Calculated properties

We ran HSE06 on Br on O's site in amorphous Al2O3 (mean over sites) (remark: this method missed its lab check; a learned potential made the glass; only 1 of 6 sites gave a value) and found that its vertical charge transition level above the VBM, charge 0 to -1 is 5.03 eV, its unrelaxed charge transition level, energy below E_CBM, 0 → -1 in the 0 geometry is 0.25 eV, its vertical charge transition level above the VBM, charge -1 to 0 is 2.10 eV and its unrelaxed charge transition level, energy below E_CBM, -1 → 0 in the -1 geometry is 3.42 eV. We ran HSE06 on a Si-for-O substitution in a-Zr18.18Al18.18O63.64 (mean over sites) (remark: this method missed its lab check; a learned potential made the glass) and found that its vertical charge transition level above the VBM, charge +1 to +2 is 2.68 eV, its unrelaxed charge transition level, energy below E_CBM, +1 → +2 in the +1 geometry is 2.60 eV, its vertical charge transition level above the VBM, charge +1 to 0 is 4.86 eV, its unrelaxed charge transition level, energy below E_CBM, +1 → 0 in the +1 geometry is 0.42 eV, its vertical charge transition level above the VBM, charge 0 to +1 is 2.21 eV and its unrelaxed charge transition level, energy below E_CBM, 0 → +1 in the 0 geometry is 3.06 eV.